With r²SCAN+rVV10, we obtain for SnTl$_2$Sb$_2$Te$_6$ (P-3, #147) a cell volume V (Z = 1) of 390.6 Å³. With r²SCAN+rVV10, we obtain for C$_{18}$H$_{12}$N$_6$ (P-1, #2) a cell volume V of 676.8 Å³ and a number of formula units Z of 2. With DFT-HSE06, we obtain for NbIn3 (Fmmm) a cell volume V (Z = 4) of 330.4 Å³ and a volume per atom of 20.65 Å³. With DFT-HSE06, we obtain for MgHf3O4 (Pm-3m) a cell volume V (Z = 1) of 92.09 Å³. Calculations on ordered MoPtSe$_{3.5}$Te$_{0.5}$ (P3m1, #156) with r²SCAN+rVV10 (remark: doubtful: a missing or small moment may come from starting with too little spin, or none) yield a cell volume V (12 atoms) of 265.8 Å³. With vdW-DF-cx, we obtain for CdMgLi$_2$ (Fm-3m, #225) a cell volume V of 290.5 Å³ and a number of formula units Z of 4. Calculations on alpha-LiAlO2 (R-3m) with DFT-PBEsol yield a cell volume V (hexagonal axes, 12 atoms) of 96.55 Å³ and a volume per atom of 8.046 Å³. Calculations on Si$_2$Mo$_2$CN (Cmmm, #65) with DFT-PBEsol yield a cell volume V of 138.5 Å³ and a number of atoms in the cell of 12. With HSEsol+SOC, we obtain for CaAu4In2Sn (R-3m) (remark: doubtful: it relaxed to a cell whose proportions differ from the given one's by over 8%) a cell volume V (hexagonal axes, Z = 3) of 508.5 Å³ and a volume per atom of 21.19 Å³. Calculations on TiPdAl (P63/mmc) with DFT-PBEsol yield a cell volume V (6 atoms) of 89.55 Å³. Calculations on SnIn6Te10 (R-3m) with r²SCAN+D3(BJ)-ATM yield a cell volume V (hexagonal axes) of 1604 Å³ and a number of atoms in the cell of 51. With SevenNet-l3i5 (machine-learned potential), we obtain for BaSrHfZrO6 (P42/mmc) a cell volume V of 296.3 Å³ and a number of formula units Z of 2.